{"compound": "C11b Cr₂Al", "system": "uniaxial [100] strain of +1%", "method": "PET-MAD-S 1.6 (machine-learned potential)", "energy relative to the unstrained structure [meV atom⁻¹]": 0.852, "uniaxial normal stress (compression negative) [GPa]": 2.262}
{"compound": "a-Te₃₃.₃₃O₆₆.₆₇", "system": "Cuᵢ, site-to-site average", "method": "HSE", "remark": "this method missed its lab check; a learned potential made the glass", "vertical CTL (+2 → +1) vs. VBM [eV]": 3.11, "vertical charge transition level below the CBM, charge +2 to +1 [eV]": 0.81, "vertical CTL (+1 → +2) vs. VBM [eV]": 0.19, "vertical charge transition level below the CBM, charge +1 to +2 [eV]": 3.72, "vertical CTL (0 → +1) vs. VBM [eV]": 0.56, "vertical charge transition level below the CBM, charge 0 to +1 [eV]": 3.36}
{"compound": "ZnAl4", "space_group": "R-3m", "method": "r²SCAN", "unscreened intraband plasma energy [eV]": 10.93, "minimum unscreened plasma energy over polarizations [eV]": 10.76, "energy of the lowest plasmon mode [eV]": 15.65, "negative of the ratio of the real to the imaginary part of the permittivity at 633 nm": 1.4, "solar absorptance of an opaque sample [%]": 11, "visible light transmittance of a 10 nm film [%]": 8}
{"compound": "VMnFe₆", "space_group": "Pm3̄", "method": "r²SCAN", "400–700 nm absorption cross section per volume of a sphere in water in the small-particle limit [μm²/μm³]": 11, "700–1350 nm absorption cross section per volume of a sphere in water in the small-particle limit [μm²/μm³]": 3.2}
{"compound": "CsPrHgSe₃", "space_group": "Cmcm", "method": "r2SCAN+rVV10", "rms displacement of Cs along the a axis at 298 K [Å]": 0.144, "root-mean-square displacement of cesium atoms along b at 298 K [Å]": 0.135, "root mean square atomic displacement (Cs, ∥ c, 298 K) [Å]": 0.191, "rms displacement of Pr along the a axis at 298 K [Å]": 0.096, "root-mean-square displacement of praseodymium atoms along b at 298 K [Å]": 0.133, "root mean square atomic displacement (Pr, ∥ c, 298 K) [Å]": 0.101}
{"compound": "Gd₂Ni₃Si₅", "space_group": "Ibam", "method": "r²SCAN", "elastic stiffness constant C44 [GPa]": 99.4, "elastic stiffness constant C55 [GPa]": 87.7, "elastic stiffness constant C66 [GPa]": 108}
{"compound": "BiSn4Se5", "space_group": "I4", "method": "r2SCAN+rVV10", "reflectance at 450 nm [%]": 63, "reflectance at 550 nm [%]": 62, "reflectance at 633 nm [%]": 60, "reflectance at 650 nm [%]": 59}
{"compound": "CaNiRhAs₂", "space_group": "P4/nmm", "method": "r²SCAN", "compression modulus [GPa]": 121}
{"compound": "FeCoAl₂", "space_group": "Imma", "method": "r²SCAN", "modulus of rigidity [GPa]": 71, "Young's modulus [GPa]": 184}
{"compound": "ZrIr", "space_group": "Cmcm", "method": "r²SCAN", "EFG tensor eigenvalue V_zz for Zr [×10²¹ V/m²]": 4.44, "Zr quadrupolar asymmetry parameter η_Q": 0.74, "Zr quadrupolar coupling constant C_Q (absolute value) [MHz]": 18.9, "Zr NQR frequency ν_NQR (highest line) [MHz]": 5.21}
{"compound": "LaInS₃", "space_group": "Pnma", "method": "r²SCAN", "average La vibrational frequency ω_av [cm^-1]": 98, "average In vibrational frequency ω_av [cm^-1]": 120, "average S vibrational frequency ω_av [cm^-1]": 221}
{"compound": "Mg₄RhPd", "space_group": "P4/mmm", "method": "r²SCAN", "modulus of rigidity [GPa]": 41.5, "Young's modulus [GPa]": 104, "Poisson ratio (ν)": 0.25, "ρ_calc [g/cm^3]": 4.89, "hydrostatic bulk modulus [GPa]": 64.1, "universal elastic anisotropy index": 1.7}
{"compound": "Ta3WFe2", "space_group": "P4/mmm", "method": "GGA-PBEsol", "theoretical band gap [eV]": 0.00}
{"compound": "Rb₂NpCl₆", "space_group": "Fm3̄m", "method": "HSE", "theoretical band gap [eV]": 3.59}
{"compound": "AgV₂(PO₄)(P₂O₇)", "space_group": "C2/c", "method": "r2SCAN+U", "EFG tensor eigenvalue V_zz for Ag [×10²¹ V/m²]": 7.27, "Ag quadrupolar asymmetry parameter η_Q": 0.89, "EFG tensor eigenvalue V_zz for V [×10²¹ V/m²]": -7.32, "V quadrupolar asymmetry parameter η_Q": 0.43, "V quadrupolar coupling constant C_Q (absolute value) [MHz]": 9.21, "V NQR frequency ν_NQR (highest line) [MHz]": 1.94}
{"compound": "CuAlTe₂ (110) with a BaBiO₃ (111) overlayer", "method": "r2SCAN+rVV10 with HSE06 band edges", "valence band lineup (BaBiO₃ measured from CuAlTe₂) [eV]": -0.38, "conduction band lineup (BaBiO₃ measured from CuAlTe₂) [eV]": -1.91}
{"compound": "FeGeOS", "space_group": "Pca2₁", "method": "r²SCAN", "S quadrupolar coupling constant C_Q (absolute value) [MHz]": 6.94, "S NQR frequency ν_NQR (highest line) [MHz]": 3.53}
{"compound": "beta-Sr₂SiO₄", "system": "Hᵢ", "method": "r2SCAN with HSE06 band edges", "E(+1/-1) - E_VBM [eV]": 4.22, "E_CBM - E(+1/-1) [eV]": 2.12}
{"compound": "Ti₃Rh₂Pd", "space_group": "P4/mmm", "system": "(101)-oriented surface, film 11.2 angstroms in thickness", "method": "HSE12s", "remark": "doubtful: it includes the strain energy of another functional's geometry", "E_surf [J/m2]": 1.86}
{"compound": "Nb2AlMo", "space_group": "P4/mmm", "method": "r²SCAN", "phonon-limited basal-plane resistivity at 300 K [μΩ·cm]": 31.42, "phonon-limited electrical resistivity ρ_c at 300 K [μΩ·cm]": 58.80, "electron-phonon interaction constant lambda": 0.550, "electronic mean free path at T = 300 K [nm]": 3.666}
{"compound": "HgZn₃SeTe₃", "space_group": "Pmm2", "method": "HISS+SOC", "theoretical band gap [eV]": 1.41}
{"compound": "TiSnO₄", "space_group": "I4̄m2", "system": "at 300 kelvin", "method": "r²SCAN", "median mean free path of heat carriers [nm]": 20, "median group velocity v_g of the heat carriers [km/s]": 3.3, "median phonon scattering time for heat-carrying modes [ps]": 5.1}
{"compound": "CdGd₃O", "space_group": "R3̄m", "system": "uniaxial [0001] strain of -1%", "method": "r²SCAN", "theoretical band gap [eV]": 0.00}
{"compound": "FeCoSi", "space_group": "Pnma", "system": "+2.4% biaxial strain in the (010) plane", "method": "N12", "total magnetic moment per atom [Bohr magnetons per atom]": 0.60}
{"compound": "LiTeO₂Cl", "space_group": "P2₁/m", "method": "r2SCAN+rVV10", "theoretical lowest direct bandgap including spin-orbit interaction [eV]": 3.42}
{"compound": "Zr₂Au₃Ga", "space_group": "Fmmm", "method": "r²SCAN", "400–700 nm absorption cross section per volume of a sphere in water in the small-particle limit [μm²/μm³]": 14, "700–1350 nm absorption cross section per volume of a sphere in water in the small-particle limit [μm²/μm³]": 4.7}
{"compound": "Bi₂Se₂S", "space_group": "Pnma", "method": "vdW-DF-cx", "ρ_calc [g/cm^3]": 7.59, "energy relative to competing phases [meV atom⁻¹]": 17}
{"compound": "orthorhombic perovskite LaCrO₃", "system": "(001)-oriented surface, outermost layer 2 O, subsurface O", "method": "r2SCAN+U", "vertical relaxation of surface oxygen (negative towards the centre of the slab) [Å]": -0.28}
{"compound": "Sn2Ge3C", "space_group": "Cm", "system": "Al substituting for Ge (next to 1 Ge and 3 Sn), 1 in 18", "method": "GGA-PBEsol", "electronic DOS in a window of about ±0.4 eV centered on the Fermi energy [states/eV per atom]": 0.109}
{"compound": "NiPtBr6", "space_group": "R-3", "method": "HSEsol", "remark": "not the ground state", "lowest optical phonon frequency at Γ (imaginary shown as negative) [cm^-1]": 64.27}
{"compound": "Ga3AlN3P", "space_group": "R3m", "system": "O substituting for N, 1 in 12", "method": "PBEsol+D3(BJ)", "remark": "doubtful", "total spin moment m_s of the cell [Bohr magnetons]": 0.005, "highest spin moment of any atom [Bohr magnetons]": 0.001}
{"compound": "Ta2Au2C", "space_group": "R-3m", "method": "HSE", "electronic DOS in a window of about ±0.2 eV centered on the Fermi energy [states/eV per atom]": 0.312, "shear modulus (VRH average) [GPa]": 61.28, "modulus of elasticity (Hill average) [GPa]": 166.9, "single-crystal elastic constant C11 [GPa]": 269.3, "single-crystal elastic constant C12 [GPa]": 162.7, "single-crystal elastic constant C13 [GPa]": 161.3}